First-principles data

rev-vdW-DF2 gives a 2D slab of PbMgO<sub>2</sub> (P4mm, #99) (2L) a cleavage energy of 0.2 J/m2.

PBE+D3(BJ) gives a 2D slab of BiSbTe<sub>3</sub> (R3m, #160) (2L) a cleavage energy of 0.5 J/m2.

LDA predicts that a 2D slab of orthorhombic germanium selenide (1L nanosheet) has a cleavage energy of 0.4 J/m2.

LDA gives a 2D slab of rhombohedral bismuth(III) selenide (R-3m, #166) (1L nanosheet) a cleavage energy of 0.3 J/m2.

r2SCAN+D3(BJ) predicts that a sheet of NbOI2 (C2) (2 layers) has a cleavage energy of 0.3 J/m2.

PBE+D3(BJ) gives a sheet of W2MoS3Se3 (Cm) (1 layer) a cleavage energy of 0.5 J/m2.

LDA predicts that a 2D slab of tetragonal tin monoxide (1L nanosheet) has a cleavage energy of 0.5 J/m2.

PBE+D3(BJ) gives a 2D slab of AlBiS<sub>3</sub> (P3m1, #156) (1L nanosheet) a cleavage energy of 0.3 J/m2.

PBE+D3(BJ) gives a 2D slab of lead(II) iodide (P6<sub>3</sub>mc, #186) (1L nanosheet) a cleavage energy of 0.2 J/m2.

PBE+D3(BJ) predicts that a sheet of Bi3Se4 (R-3m) (1 layer) (remark: doubtful) has a cleavage energy of 0.4 J/m2.

PBE+D3(BJ) gives a 2D slab of Ga<sub>3</sub>In<sub>3</sub>Se<sub>5</sub>Te (Cm, #8) (2L) a cleavage energy of 0.3 J/m2.

rev-vdW-DF2 gives a 2D slab of lead(II) bromide (P-3m1, #164) (3L) a cleavage energy of 0.2 J/m2.

PBE+D3(BJ) gives a sheet of Ga2TeSe (P63mc) (4 layers) a cleavage energy of 0.3 J/m2.

rev-vdW-DF2 gives a 2D slab of Ge<sub>2</sub>C<sub>3</sub> (R3m, #160) (1L nanosheet) (remark: doubtful) a cleavage energy of 0.5 J/m2.

PBE+D3(BJ) gives a 2D slab of SnTa<sub>2</sub>Se<sub>6</sub> (C2/m, #12) (1L nanosheet) a cleavage energy of 0.5 J/m2.

LDA predicts that a sheet of CdCl2 (R-3m) (2 layers) has a cleavage energy of 0.2 J/m2.